Q: What does r2SCAN+U give for Ruddlesden-Popper Sr$_{4}$Fe$_{3}$O$_{10}$?
A: The elastic constant (C11) is 251 GPa, the elastic constant (C12) is 91.9 GPa, the elastic constant (C13) is 92.1 GPa, the elastic constant (C33) is 253 GPa, the elastic constant (C44) is 84.3 GPa and the elastic constant (C66) is 99.5 GPa.

Q: What does r2SCAN+U give for B2 Mg3 Mn3 O10 in P1?
A: The elastic constant (C44) is 32.3 GPa, the elastic constant (C55) is 94.1 GPa, the elastic constant (C66) is 67.3 GPa, the elastic constant (C14) is 1.0 GPa, the elastic constant (C15) is -1.9 GPa and the elastic constant (C16) is 6.4 GPa.

Q: What does DFT-r2SCAN give for In11 Mg1 in P4/mmm (remark: elastically unstable)?
A: The elastic constant (C11) is 50.3 GPa, the elastic constant (C12) is 40.7 GPa, the elastic constant (C13) is 41.0 GPa, the elastic constant (C33) is 44.5 GPa, the elastic constant (C44) is -1.9 GPa and the elastic constant (C66) is 16.6 GPa.

Q: What does DFT-r2SCAN give for Al1 Hf2 Sn1 in P2$_{1}$/m?
A: The elastic constant (C46) is 29.0 GPa.

Q: What does r2SCAN+rVV10 give for Hf2SbSe2 in R-3m?
A: The elastic constant (C11) is 115 GPa, the elastic constant (C12) is 30.3 GPa, the elastic constant (C13) is 20.0 GPa, the elastic constant (C33) is 52.6 GPa, the elastic constant (C44) is 14.2 GPa and the elastic constant (C14) is -6.2 GPa.

Q: What does DFT-r2SCAN give for Ba1 O8 P2 Th1 in C2/c?
A: The elastic constant (C11) is 112 GPa, the elastic constant (C12) is 56.8 GPa, the elastic constant (C13) is 55.9 GPa, the elastic constant (C22) is 146 GPa, the elastic constant (C23) is 52.5 GPa and the elastic constant (C33) is 96.4 GPa.

Q: What does DFT-r2SCAN give for ScZrSeS in R3m?
A: The elastic constant (C11) is 178 GPa, the elastic constant (C12) is 67.0 GPa, the elastic constant (C13) is 90.5 GPa, the elastic constant (C33) is 177 GPa, the elastic constant (C44) is 77.4 GPa and the elastic constant (C14) is -20.6 GPa.

Task: estimate the r2SCAN+rVV10 result for Mg1 Sb2 Sr1 in Pnma.
Answer: elastic constant (C11) 60.2 GPa, elastic constant (C12) 17.4 GPa, elastic constant (C13) 18.6 GPa, elastic constant (C22) 92.7 GPa, elastic constant (C23) 20.9 GPa and elastic constant (C33) 80.7 GPa